Within r2SCAN meta-GGA, CoRuTe4 (space group P21/c) is found to have an occupation n_3d per Co atom of 7.9, an occupied Co 3d band centre relative to E_F of -1.88 eV, an occupation n_4d per Ru atom of 7.5, an occupied Ru 4d band centre relative to E_F of -2.37 eV, an occupation n_5s per Te atom of 1.8 and an occupied Te 5s band centre relative to E_F of -12.10 eV.
Within r2SCAN+rVV10, C9H9BrO3 (space group P21, monoclinic) is found to have an occupation n_2p per C atom of 2.7, a DOS-weighted average of E − E_VBM over occupied C 2p states of -5.08 eV, an occupation n_1s per H atom of 0.6, a DOS-weighted average of E − E_VBM over occupied H 1s states of -5.65 eV, an occupation n_2p per O atom of 4.4 and a DOS-weighted average of E − E_VBM over occupied O 2p states of -4.87 eV.
Within r2SCAN meta-GGA, Zn2Ti2SnO7 (space group Cmcm, orthorhombic) is found to have an occupation n_5p per Sn atom of 1.0, a DOS-weighted average of E − E_VBM over occupied Sn 5p states of -3.73 eV, an occupation n_2p per O atom of 5.0 and a DOS-weighted average of E − E_VBM over occupied O 2p states of -3.46 eV.
GaC5NH5I3 (space group P-1, triclinic) was studied in r2SCAN+rVV10, where its occupation n_4p per Ga atom equals 1.6, its DOS-weighted average of E − E_VBM over occupied Ga 4p states equals -4.78 eV, its occupation n_2p per C atom equals 2.8, its DOS-weighted average of E − E_VBM over occupied C 2p states equals -5.26 eV, its occupation n_5p per I atom equals 5.3 and its DOS-weighted average of E − E_VBM over occupied I 5p states equals -1.04 eV.
Ag2PbMgF6 (space group P21/c, monoclinic) was studied in r2SCAN meta-GGA, where its occupation n_2p per F atom equals 5.7 and its DOS-weighted average of E − E_VBM over occupied F 2p states equals -3.49 eV.
Mg6RhGa2 (space group P-62m, hexagonal) was studied in r2SCAN meta-GGA, where its occupation n_4d per Rh atom equals 9.0, its occupied Rh 4d band centre relative to E_F equals -2.13 eV, its occupation n_4s per Ga atom equals 1.7, its occupied Ga 4s band centre relative to E_F equals -6.03 eV, its occupation n_4p per Ga atom equals 3.3 and its occupied Ga 4p band centre relative to E_F equals -2.54 eV.
Within r2SCAN meta-GGA, SrPtRuO6 (space group P312) is found to have an occupation n_5d per Pt atom of 7.4, an occupied Pt 5d band centre relative to E_F of -4.38 eV, an occupation n_4d per Ru atom of 5.5, an occupied Ru 4d band centre relative to E_F of -4.54 eV, an occupation n_2p per O atom of 4.9 and an occupied O 2p band centre relative to E_F of -3.58 eV.
Sc5ZrC4 (space group C2/m, monoclinic) was studied in r2SCAN meta-GGA, where its occupation n_3d per Sc atom equals 1.7, its occupation n_4d per Zr atom equals 2.7, its occupation n_2p per C atom equals 3.5 and its occupied C 2p band centre relative to E_F equals -2.10 eV.